F2O2Yb [C2/m]
functional: r2SCAN+rVV10
net magnetic moment per f.u.: 0.00 μ_B

Cr3Si-type triniobium aluminide
functional: optB88-vdW
magnetic moment: 0.00 μB per formula unit

Hf5O15Ra4Sr [R-3m]
functional: r²SCAN
net magnetic moment: 0.00 μB/formula unit

MoO6Sc2 [P42/mnm]
functional: r2SCANh
magnetic moment: 0.00 μB/formula unit

CrO4Re [P-43m]
functional: PBEsol
remark: another spin order may be lower
total magnetic moment per formula unit: 4.73 μB

HfLi4Pu3S8 [R-3m]
functional: r²SCAN
magnetic moment: 16.0 μB/formula unit

Cs2MnPu2Se6 [C2/m]
functional: r2SCAN+rVV10
net magnetic moment: 13.00 μB per formula unit

Mn3Nb2Si [P63/mmc]
functional: HSE06
remark: other calculations of this phase find no net moment
net magnetic moment: 8.71 μB/formula unit

Co4IrAl5 [P4/mmm]
functional: LDA
remark: doubtful
net magnetic moment: 0.00 μB/formula unit

HoIrPb [P-62m]
functional: r²SCAN
remark: 4f moments left out
total spin moment per formula unit: 0.00 μB

Pb2ZnTeO6 [R-3]
functional: r²SCAN
net moment per formula unit: 0.00 μB

Hg1201 [P4/mmm]
functional: r²SCAN
magnetic moment per formula unit: 0.00 μB